{"formula": "half-Heusler TiCoSb", "xc": "r2SCAN + spin-orbit coupling", "remark": "The undoped crystal's own electrons and holes change the coefficient by 10 μV/K or more up to 10¹⁸ per cm³ at 900 K, and the second set's often at heavier doping and lower temperature too. Those values hang on the gap, and on giving electrons and holes the same relaxation time. HSE06 gives these bands a gap of 1.40 eV", "intrinsic Seebeck coefficient at 600 K [μV K⁻¹]": 165, "intrinsic Seebeck coefficient at 900 K [μV K⁻¹]": 78}
{"formula": "tetragonal GeS", "sg": "P4/nmm", "xc": "HSE06 + spin-orbit coupling", "intrinsic Seebeck coefficient at 600 K [μV K⁻¹]": 188, "intrinsic Seebeck coefficient at 900 K [μV K⁻¹]": 133}
{"formula": "CuInZrS3", "sg": "Cmcm", "xc": "r2SCAN + spin-orbit coupling", "remark": "The undoped crystal's own electrons and holes change the coefficient by 10 μV/K or more up to 10¹⁸ per cm³ at 600 K and up to 10¹⁹ at 900 K, and the second set's often at heavier doping and lower temperature too. Those values hang on the gap, and on giving electrons and holes the same relaxation time. r2SCAN usually makes a gap too narrow. HSE06 gives these bands a gap of 1.14 eV", "thermopower S (undoped, a direction, 600 K) [μV K⁻¹]": -489, "thermopower S (undoped, a direction, 900 K) [μV K⁻¹]": -338, "thermoelectric power of the undoped crystal parallel to the b axis at 600 K [μV K⁻¹]": 626, "thermoelectric power of the undoped crystal parallel to the b axis at 900 K [μV K⁻¹]": 436, "thermoelectric power of the undoped crystal parallel to the c axis at 600 K [μV K⁻¹]": 533, "thermoelectric power of the undoped crystal parallel to the c axis at 900 K [μV K⁻¹]": 411}
{"formula": "monoclinic Cu₂ZnSnTe₃Se", "sg": "Cm", "xc": "r2SCAN + spin-orbit coupling", "remark": "The undoped crystal's own electrons and holes change the coefficient by 10 μV/K or more up to 10²⁰ per cm³ at 300 K, up to 10²⁰ at 600 K and up to 10²⁰ at 900 K, and the second set's often at heavier doping and lower temperature too. Those values, of which some even have their sign reversed, hang on the overlap, and on giving electrons and holes the same relaxation time. r2SCAN can close a real gap. HSE06 gives these bands a gap of 0.27 eV", "intrinsic Seebeck coefficient along the least conductive principal axis at 300 K [μV K⁻¹]": 18, "intrinsic Seebeck coefficient along the least conductive principal axis at 600 K [μV K⁻¹]": 16, "intrinsic Seebeck coefficient along the least conductive principal axis at 900 K [μV K⁻¹]": 26}
{"formula": "rhombohedral AuGaO₂", "sg": "R3̄m", "xc": "HSE06 + spin-orbit coupling", "thermopower S (undoped, a direction, 600 K) [μV K⁻¹]": 331, "thermopower S (undoped, a direction, 900 K) [μV K⁻¹]": 226, "thermoelectric power of the undoped crystal parallel to the c axis at 600 K [μV K⁻¹]": -580, "thermoelectric power of the undoped crystal parallel to the c axis at 900 K [μV K⁻¹]": -444}
{"formula": "monoclinic CuTe₂Br", "sg": "P2₁/c", "xc": "HSE06 + spin-orbit coupling", "intrinsic Seebeck coefficient at 600 K [μV K⁻¹]": -342, "intrinsic Seebeck coefficient at 900 K [μV K⁻¹]": -273}
{"formula": "tetragonal Tl₂HgSnTe₄", "sg": "I4̄2m", "xc": "r2SCAN + spin-orbit coupling", "remark": "The undoped crystal's own electrons and holes change the coefficient by 10 μV/K or more up to 10¹⁸ per cm³ at 300 K, up to 10¹⁹ at 600 K and up to 10²⁰ at 900 K, and the second set's often at heavier doping and lower temperature too. Those values, of which some even have their sign reversed, hang on the gap, and on giving electrons and holes the same relaxation time. r2SCAN usually makes a gap too narrow. HSE06 gives these bands a gap of 0.38 eV", "intrinsic Seebeck coefficient at 300 K [μV K⁻¹]": -212, "intrinsic Seebeck coefficient at 600 K [μV K⁻¹]": -157, "intrinsic Seebeck coefficient at 900 K [μV K⁻¹]": -144}
{"formula": "Fe2P-type Pd₂Ge", "xc": "HSE06 + spin-orbit coupling", "thermopower S (undoped, a direction, 300 K) [μV K⁻¹]": 2, "thermopower S (undoped, a direction, 600 K) [μV K⁻¹]": 4, "thermopower S (undoped, a direction, 900 K) [μV K⁻¹]": 6, "thermoelectric power of the undoped crystal parallel to the c axis at 300 K [μV K⁻¹]": 4, "thermoelectric power of the undoped crystal parallel to the c axis at 600 K [μV K⁻¹]": 7, "thermoelectric power of the undoped crystal parallel to the c axis at 900 K [μV K⁻¹]": 11}
{"formula": "stannite-type Cu₂ZnSnS₄", "xc": "HSE06 + spin-orbit coupling", "intrinsic Seebeck coefficient at 600 K [μV K⁻¹]": -559, "intrinsic Seebeck coefficient at 900 K [μV K⁻¹]": -335}
{"formula": "monoclinic Sr₂AgAuO₄", "sg": "C2/m", "xc": "r2SCAN + spin-orbit coupling", "S (undoped, highest-σ direction, 900 K) [μV K⁻¹]": -493, "Seebeck coefficient S of the undoped material at 900 K along the axis of second-highest conductivity [μV K⁻¹]": 512, "intrinsic Seebeck coefficient along the least conductive principal axis at 900 K [μV K⁻¹]": 324}
{"formula": "orthorhombic SrPd", "sg": "Cmcm", "xc": "r2SCAN + spin-orbit coupling", "remark": "The undoped crystal's own electrons and holes change the coefficient by 10 μV/K or more up to 10²¹ per cm³ at 300 K, up to 10²¹ at 600 K and up to 10²¹ at 900 K, and the second set's often at heavier doping and lower temperature too. Those values, of which some even have their sign reversed, hang on the overlap, and on giving electrons and holes the same relaxation time", "thermopower S (undoped, a direction, 300 K) [μV K⁻¹]": -10, "thermopower S (undoped, a direction, 600 K) [μV K⁻¹]": -23, "thermopower S (undoped, a direction, 900 K) [μV K⁻¹]": -34, "thermoelectric power of the undoped crystal parallel to the b axis at 300 K [μV K⁻¹]": 7, "thermoelectric power of the undoped crystal parallel to the b axis at 600 K [μV K⁻¹]": -2, "thermoelectric power of the undoped crystal parallel to the b axis at 900 K [μV K⁻¹]": -12}
{"formula": "trigonal CaAlSiH", "sg": "P3m1", "xc": "r2SCAN + spin-orbit coupling", "remark": "The undoped crystal's own electrons and holes change the coefficient by 10 μV/K or more up to 10¹⁸ per cm³ at 600 K and up to 10¹⁹ at 900 K, and the second set's often at heavier doping and lower temperature too. Those values, of which some even have their sign reversed, hang on the gap, and on giving electrons and holes the same relaxation time. r2SCAN usually makes a gap too narrow. HSE06 gives these bands a gap of 0.89 eV", "thermopower S (undoped, a direction, 600 K) [μV K⁻¹]": -267, "thermopower S (undoped, a direction, 900 K) [μV K⁻¹]": -211, "thermoelectric power of the undoped crystal parallel to the c axis at 600 K [μV K⁻¹]": 225, "thermoelectric power of the undoped crystal parallel to the c axis at 900 K [μV K⁻¹]": 113}
{"formula": "TaN", "sg": "I41md", "xc": "r2SCAN + spin-orbit coupling", "remark": "The undoped crystal's own electrons and holes change the coefficient by 10 μV/K or more up to 10¹⁸ per cm³ at 600 K and up to 10¹⁹ at 900 K, and the second set's often at heavier doping and lower temperature too. Those values hang on the gap, and on giving electrons and holes the same relaxation time. r2SCAN usually makes a gap too narrow. HSE06 gives these bands a gap of 0.75 eV", "thermopower S (undoped, a direction, 300 K) [μV K⁻¹]": 479, "thermopower S (undoped, a direction, 600 K) [μV K⁻¹]": 224, "thermopower S (undoped, a direction, 900 K) [μV K⁻¹]": 133, "thermoelectric power of the undoped crystal parallel to the c axis at 300 K [μV K⁻¹]": 59, "thermoelectric power of the undoped crystal parallel to the c axis at 600 K [μV K⁻¹]": 22, "thermoelectric power of the undoped crystal parallel to the c axis at 900 K [μV K⁻¹]": 13}
{"formula": "CrB-type ZrSi", "xc": "r2SCAN + spin-orbit coupling", "remark": "The undoped crystal's own electrons and holes change the coefficient by 10 μV/K or more up to 10²¹ per cm³ at 300 K, up to 10²¹ at 600 K and up to 10²¹ at 900 K, and the second set's often at heavier doping and lower temperature too. Those values, of which some even have their sign reversed, hang on the overlap, and on giving electrons and holes the same relaxation time. HSE06 gives these bands no gap", "intrinsic Seebeck coefficient at 300 K [μV K⁻¹]": -12, "intrinsic Seebeck coefficient at 600 K [μV K⁻¹]": -23, "intrinsic Seebeck coefficient at 900 K [μV K⁻¹]": -32}
{"formula": "monoclinic Sb₂S₃", "sg": "C2/m", "xc": "HSE06 + spin-orbit coupling", "S (undoped, highest-σ direction, 900 K) [μV K⁻¹]": -490, "Seebeck coefficient S of the undoped material at 900 K along the axis of second-highest conductivity [μV K⁻¹]": -361, "intrinsic Seebeck coefficient along the least conductive principal axis at 900 K [μV K⁻¹]": -386}
{"formula": "orthorhombic BaSrSn", "sg": "Pnma", "xc": "r2SCAN + spin-orbit coupling", "remark": "The undoped crystal's own electrons and holes change the coefficient by 10 μV/K or more up to 10¹⁹ per cm³ at 600 K and up to 10²⁰ at 900 K, and the second set's often at heavier doping and lower temperature too. Those values, of which some even have their sign reversed, hang on the gap, and on giving electrons and holes the same relaxation time. r2SCAN usually makes a gap too narrow. HSE06 gives these bands a gap of 0.33 eV", "thermopower S (undoped, a direction, 300 K) [μV K⁻¹]": 126, "thermopower S (undoped, a direction, 600 K) [μV K⁻¹]": 60, "thermopower S (undoped, a direction, 900 K) [μV K⁻¹]": 12, "thermoelectric power of the undoped crystal parallel to the b axis at 300 K [μV K⁻¹]": -220, "thermoelectric power of the undoped crystal parallel to the b axis at 600 K [μV K⁻¹]": -178, "thermoelectric power of the undoped crystal parallel to the b axis at 900 K [μV K⁻¹]": -147}
{"formula": "Zr2RuPtSb2", "sg": "I-42d", "xc": "r2SCAN + spin-orbit coupling", "remark": "The undoped crystal's own electrons and holes change the coefficient by 10 μV/K or more up to 10¹⁸ per cm³ at 900 K, and the second set's often at heavier doping and lower temperature too. Those values hang on the gap, and on giving electrons and holes the same relaxation time. HSE06 gives these bands a gap of 1.59 eV", "intrinsic Seebeck coefficient at 600 K [μV K⁻¹]": 167, "intrinsic Seebeck coefficient at 900 K [μV K⁻¹]": 104}
{"formula": "AgGa3As2Se2", "sg": "P-4m2", "xc": "r2SCAN + spin-orbit coupling", "remark": "The undoped crystal's own electrons and holes change the coefficient by 10 μV/K or more up to 10¹⁸ per cm³ at 600 K and up to 10¹⁹ at 900 K, and the second set's often at heavier doping and lower temperature too. Those values, of which some even have their sign reversed, hang on the gap, and on giving electrons and holes the same relaxation time. r2SCAN usually makes a gap too narrow. HSE06 gives these bands a gap of 0.87 eV", "thermopower S (undoped, a direction, 300 K) [μV K⁻¹]": -534, "thermopower S (undoped, a direction, 600 K) [μV K⁻¹]": -265, "thermopower S (undoped, a direction, 900 K) [μV K⁻¹]": -173, "thermoelectric power of the undoped crystal parallel to the c axis at 300 K [μV K⁻¹]": -535, "thermoelectric power of the undoped crystal parallel to the c axis at 600 K [μV K⁻¹]": -295, "thermoelectric power of the undoped crystal parallel to the c axis at 900 K [μV K⁻¹]": -224}
{"formula": "orthorhombic NbIrSi", "sg": "Pnma", "xc": "r2SCAN + spin-orbit coupling", "remark": "The undoped crystal's own electrons and holes change the coefficient by 10 μV/K or more up to 10²¹ per cm³ at 300 K, up to 10²¹ at 600 K and up to 10²¹ at 900 K, and the second set's often at heavier doping and lower temperature too. Those values, of which some even have their sign reversed, hang on the overlap, and on giving electrons and holes the same relaxation time. HSE06 gives these bands no gap", "thermopower S (undoped, a direction, 300 K) [μV K⁻¹]": -5, "thermopower S (undoped, a direction, 600 K) [μV K⁻¹]": -7, "thermopower S (undoped, a direction, 900 K) [μV K⁻¹]": -6, "thermoelectric power of the undoped crystal parallel to the b axis at 300 K [μV K⁻¹]": -3, "thermoelectric power of the undoped crystal parallel to the b axis at 600 K [μV K⁻¹]": -7, "thermoelectric power of the undoped crystal parallel to the b axis at 900 K [μV K⁻¹]": -10}
{"formula": "monoclinic In₃AsP₂", "sg": "Cc", "xc": "HSE06 + spin-orbit coupling", "S (undoped, highest-σ direction, 600 K) [μV K⁻¹]": -613, "S (undoped, highest-σ direction, 900 K) [μV K⁻¹]": -386, "Seebeck coefficient S of the undoped material at 600 K along the axis of second-highest conductivity [μV K⁻¹]": -628, "Seebeck coefficient S of the undoped material at 900 K along the axis of second-highest conductivity [μV K⁻¹]": -396, "intrinsic Seebeck coefficient along the least conductive principal axis at 600 K [μV K⁻¹]": -637, "intrinsic Seebeck coefficient along the least conductive principal axis at 900 K [μV K⁻¹]": -397}
{"formula": "Cu2MgSiTeSe3", "sg": "Cm", "xc": "r2SCAN + spin-orbit coupling", "remark": "The undoped crystal's own electrons and holes change the coefficient by 10 μV/K or more up to 10¹⁸ per cm³ at 900 K, and the second set's often at heavier doping and lower temperature too. Those values hang on the gap, and on giving electrons and holes the same relaxation time. r2SCAN usually makes a gap too narrow. HSE06 gives these bands a gap of 1.70 eV", "S (undoped, highest-σ direction, 600 K) [μV K⁻¹]": -368, "S (undoped, highest-σ direction, 900 K) [μV K⁻¹]": -258, "Seebeck coefficient S of the undoped material at 600 K along the axis of second-highest conductivity [μV K⁻¹]": -700, "Seebeck coefficient S of the undoped material at 900 K along the axis of second-highest conductivity [μV K⁻¹]": -464, "intrinsic Seebeck coefficient along the least conductive principal axis at 600 K [μV K⁻¹]": -805, "intrinsic Seebeck coefficient along the least conductive principal axis at 900 K [μV K⁻¹]": -508}
{"formula": "AgRhGeS4", "sg": "Imma", "xc": "r2SCAN + spin-orbit coupling", "remark": "The undoped crystal's own electrons and holes change the coefficient by 10 μV/K or more up to 10¹⁹ per cm³ at 900 K, and the second set's often at heavier doping and lower temperature too. Those values hang on the gap, and on giving electrons and holes the same relaxation time. r2SCAN usually makes a gap too narrow. HSE06 gives these bands a gap of 1.52 eV", "thermopower S (undoped, a direction, 600 K) [μV K⁻¹]": -718, "thermopower S (undoped, a direction, 900 K) [μV K⁻¹]": -521, "thermoelectric power of the undoped crystal parallel to the b axis at 600 K [μV K⁻¹]": -20, "thermoelectric power of the undoped crystal parallel to the b axis at 900 K [μV K⁻¹]": -167, "thermoelectric power of the undoped crystal parallel to the c axis at 600 K [μV K⁻¹]": -493, "thermoelectric power of the undoped crystal parallel to the c axis at 900 K [μV K⁻¹]": -357}
{"formula": "monoclinic CuCdGaS₃", "sg": "Cm", "xc": "r2SCAN + spin-orbit coupling", "remark": "The undoped crystal's own electrons and holes change the coefficient by 10 μV/K or more up to 10¹⁸ per cm³ at 600 K and up to 10¹⁹ at 900 K, and the second set's often at heavier doping and lower temperature too. Those values, of which some even have their sign reversed, hang on the gap, and on giving electrons and holes the same relaxation time. r2SCAN usually makes a gap too narrow. HSE06 gives these bands a gap of 1.42 eV", "intrinsic Seebeck coefficient at 600 K [μV K⁻¹]": -296, "intrinsic Seebeck coefficient at 900 K [μV K⁻¹]": -206}
{"formula": "monoclinic Ca₃Ge₂P₄", "sg": "P2₁/c", "xc": "r2SCAN + spin-orbit coupling", "remark": "The undoped crystal's own electrons and holes change the coefficient by 10 μV/K or more up to 10¹⁸ per cm³ at 900 K, and the second set's often at heavier doping and lower temperature too. Those values hang on the gap, and on giving electrons and holes the same relaxation time. r2SCAN usually makes a gap too narrow. HSE06 gives these bands a gap of 1.37 eV", "intrinsic Seebeck coefficient at 600 K [μV K⁻¹]": -132, "intrinsic Seebeck coefficient at 900 K [μV K⁻¹]": -163}
{"formula": "orthorhombic TiPdGe", "sg": "Pnma", "xc": "r2SCAN + spin-orbit coupling", "remark": "The undoped crystal's own electrons and holes change the coefficient by 10 μV/K or more up to 10²⁰ per cm³ at 300 K, up to 10²¹ at 600 K and up to 10²¹ at 900 K, and the second set's often at heavier doping and lower temperature too. Those values hang on the overlap, and on giving electrons and holes the same relaxation time. HSE06 gives these bands no gap", "thermopower S (undoped, a direction, 300 K) [μV K⁻¹]": 61, "thermopower S (undoped, a direction, 600 K) [μV K⁻¹]": 58, "thermopower S (undoped, a direction, 900 K) [μV K⁻¹]": 42, "thermoelectric power of the undoped crystal parallel to the b axis at 300 K [μV K⁻¹]": -7, "thermoelectric power of the undoped crystal parallel to the b axis at 600 K [μV K⁻¹]": -3, "thermoelectric power of the undoped crystal parallel to the b axis at 900 K [μV K⁻¹]": 15}
{"formula": "CdO", "sg": "Pm-3m", "xc": "r2SCAN + spin-orbit coupling", "remark": "The undoped crystal's own electrons and holes change the coefficient by 10 μV/K or more up to 10²¹ per cm³ at 300 K, up to 10²¹ at 600 K and up to 10²¹ at 900 K, and the second set's often at heavier doping and lower temperature too. Those values hang on the overlap, and on giving electrons and holes the same relaxation time. r2SCAN can close a real gap. HSE06 gives these bands no gap", "intrinsic Seebeck coefficient at 300 K [μV K⁻¹]": 13, "intrinsic Seebeck coefficient at 600 K [μV K⁻¹]": 11, "intrinsic Seebeck coefficient at 900 K [μV K⁻¹]": 6}
{"formula": "monoclinic ordered CuGaTe₁.₅S₀.₅", "sg": "C2", "xc": "HSE06 + spin-orbit coupling", "intrinsic Seebeck coefficient at 900 K [μV K⁻¹]": -347}
{"formula": "cubic Sm₃GaC", "sg": "Pm3̄m", "xc": "r2SCAN + spin-orbit coupling", "remark": "The undoped crystal's own electrons and holes change the coefficient by 10 μV/K or more up to 10²⁰ per cm³ at 300 K, up to 10²¹ at 600 K and up to 10²¹ at 900 K, and the second set's often at heavier doping and lower temperature too. Those values hang on the overlap, and on giving electrons and holes the same relaxation time. r2SCAN can close a real gap", "intrinsic Seebeck coefficient at 300 K [μV K⁻¹]": 22, "intrinsic Seebeck coefficient at 600 K [μV K⁻¹]": 29, "intrinsic Seebeck coefficient at 900 K [μV K⁻¹]": 26}
{"formula": "orthorhombic BaCaMgSb₂", "sg": "Cmc2₁", "xc": "HSE06 + spin-orbit coupling", "thermopower S (undoped, a direction, 300 K) [μV K⁻¹]": -801, "thermopower S (undoped, a direction, 600 K) [μV K⁻¹]": -476, "thermopower S (undoped, a direction, 900 K) [μV K⁻¹]": -362, "thermoelectric power of the undoped crystal parallel to the b axis at 300 K [μV K⁻¹]": 183, "thermoelectric power of the undoped crystal parallel to the b axis at 600 K [μV K⁻¹]": 56}
{"formula": "tetragonal ordered Sn₀.₂₅Ge₀.₅Si₀.₂₅", "sg": "I4̄2d", "xc": "r2SCAN + spin-orbit coupling", "remark": "The undoped crystal's own electrons and holes change the coefficient by 10 μV/K or more up to 10¹⁸ per cm³ at 600 K and up to 10¹⁹ at 900 K, and the second set's often at heavier doping and lower temperature too. Those values, of which some even have their sign reversed, hang on the gap, and on giving electrons and holes the same relaxation time. r2SCAN usually makes a gap too narrow. HSE06 gives these bands a gap of 0.92 eV", "thermopower S (undoped, a direction, 300 K) [μV K⁻¹]": -425, "thermopower S (undoped, a direction, 600 K) [μV K⁻¹]": -253, "thermopower S (undoped, a direction, 900 K) [μV K⁻¹]": -184, "thermoelectric power of the undoped crystal parallel to the c axis at 300 K [μV K⁻¹]": -229, "thermoelectric power of the undoped crystal parallel to the c axis at 600 K [μV K⁻¹]": -116, "thermoelectric power of the undoped crystal parallel to the c axis at 900 K [μV K⁻¹]": -80}
{"formula": "orthorhombic ScIrGe", "sg": "Pnma", "xc": "r2SCAN + spin-orbit coupling", "remark": "The undoped crystal's own electrons and holes change the coefficient by 10 μV/K or more up to 10²¹ per cm³ at 300 K, up to 10²¹ at 600 K and up to 10²¹ at 900 K, and the second set's often at heavier doping and lower temperature too. Those values, of which some even have their sign reversed, hang on the overlap, and on giving electrons and holes the same relaxation time. HSE06 gives these bands no gap", "thermopower S (undoped, a direction, 300 K) [μV K⁻¹]": -56, "thermopower S (undoped, a direction, 600 K) [μV K⁻¹]": -88, "thermopower S (undoped, a direction, 900 K) [μV K⁻¹]": -102, "thermoelectric power of the undoped crystal parallel to the b axis at 300 K [μV K⁻¹]": -21, "thermoelectric power of the undoped crystal parallel to the b axis at 600 K [μV K⁻¹]": -30, "thermoelectric power of the undoped crystal parallel to the b axis at 900 K [μV K⁻¹]": -26}
{"formula": "stannite Cu₂BeSnS₄", "xc": "HSE06 + spin-orbit coupling", "intrinsic Seebeck coefficient at 600 K [μV K⁻¹]": -429, "intrinsic Seebeck coefficient at 900 K [μV K⁻¹]": -279}